compound, symmetry, functional, result
Cs3Rb2NpF9, P-3m1, r2SCAN+U, Np-projected spin moment magnitude from a calculation with spin-orbit coupling 2.45 μ_B; net spin moment μS from a spin-orbit calculation 2.87 μB per formula unit
Fe4Pd15Sn, P4/mmm, r²SCAN, Fe-projected spin moment magnitude from a calculation with spin-orbit coupling 3.58 μ_B
Tl2PuTeSe4, P2/m, r2SCAN+rVV10, Pu-projected spin moment magnitude from a calculation with spin-orbit coupling 4.11 μ_B; net spin moment μS from a spin-orbit calculation 4.05 μB per formula unit
TlCuPuBr5, C2/c, r2SCAN+U, Pu-projected spin moment magnitude from a calculation with spin-orbit coupling 4.68 μ_B; net spin moment μS from a spin-orbit calculation 4.86 μB per formula unit
SrPuO2(SeO3)2, P-1, r2SCAN+U, Pu-projected spin moment magnitude from a calculation with spin-orbit coupling 1.53 μ_B; net spin moment μS from a spin-orbit calculation 1.87 μB per formula unit
Ba2ZnPaS5, Cmc21, r2SCAN+rVV10, Pa-projected spin moment magnitude from a calculation with spin-orbit coupling 0.82 μ_B
Co2NiPt9, P4/mmm, r²SCAN, Co-projected spin moment magnitude from a calculation with spin-orbit coupling 2.28 μ_B; Ni-projected spin moment magnitude from a calculation with spin-orbit coupling 0.92 μ_B; Pt-projected spin moment magnitude from a calculation with spin-orbit coupling 0.25 μ_B; net spin moment μS from a spin-orbit calculation 7.45 μB per formula unit
RbPb2UBr8, P2/m, r2SCAN+U, U-projected spin moment magnitude from a calculation with spin-orbit coupling 2.64 μ_B; net spin moment μS from a spin-orbit calculation 2.88 μB per formula unit